First-principles data

Ti2Ca2O5Cl2 (I4/mmm, No. 139) was studied in rev-vdW-DF2, where its unit cell volume equals 338.4 Å³, its number of formula units Z equals 2 and its volume per atom equals 15.38 Å³. Within DFT (LDA), AgSb3S6 (C2/m, No. 12) is found to have a unit cell volume (Z = 2) of 427.9 Å³. TlKBr2 (R-3m, No. 166) was studied in N12, where its unit cell volume (hexagonal axes) equals 443.9 Å³ and its number of formula units Z equals 3. Within DFT-r2SCAN, Sc2LiH3O2 (R3m, No. 160) is found to have a unit cell volume (hexagonal axes, 24 atoms) of 222.0 Å³. Within HSE06+D3, MnSiO3 (P21/c, No. 14) (remark: D3 may have made this false) is found to have a unit cell volume (40 atoms) of 446.0 Å³. YHSe2 (P21/m, No. 11) was studied in PET-OMAD-S+D3(BJ) (machine-learned potential), where its cell volume V (8 atoms) equals 174.6 Å³ and its volume per atom equals 21.82 Å³. NiIrLa (P-6m2, No. 187) was studied in PET-OMat-S (machine-learned potential), where its cell volume (Z = 1) equals 61.94 Å³ and its volume per atom equals 20.65 Å³. Within SevenNet-0 (machine-learned potential), Sr2Y2AgAuSe2Te4 (Amm2) is found to have a unit cell volume (Z = 2) of 700.5 Å³. IrScMgSi (F-43m, No. 216) was studied in PET-OMat-S (machine-learned potential), where its unit cell volume equals 250.2 Å³ and its number of formula units Z equals 4. Within DFT-PBE, PtYb (P63/mmc, No. 194) is found to have a volume of the unit cell (Z = 2) of 95.40 Å³. FeLi2N2 (Ibam, No. 72) was studied in r²SCAN+rVV10, where its conventional cell volume equals 200.0 Å³ and its number of atoms in the cell equals 20. Within MACE-MPA-0 (machine-learned potential), GaCu2AgTe4 (I-42m, No. 121) is found to have a unit-cell volume (16 atoms) of 458.5 Å³. SnSiN2O (Cc, No. 9) was studied in DFT-r2SCAN, where its unit-cell volume (20 atoms) equals 297.6 Å³. Within DFT-r2SCAN, BiPbRbF6 (P3, No. 143) is found to have a unit cell volume (9 atoms) of 142.9 Å³. GaCo4Fe3 (R-3m, No. 166) was studied in DFT-r2SCAN, where its volume of the conventional unit cell (hexagonal axes, 24 atoms) equals 274.8 Å³. Within DFT-PBEsol, ordered Zn0.4Cd0.6S0.8Te0.2 (I-4m2, No. 119) is found to have a volume of the unit cell (20 atoms) of 480.7 Å³.